compound  space group  theory  density of states within about 0.2 eV of the Fermi energy [states/eV per atom]
Hf2 N3 Ti1  P-3m1, trigonal  WC  0.332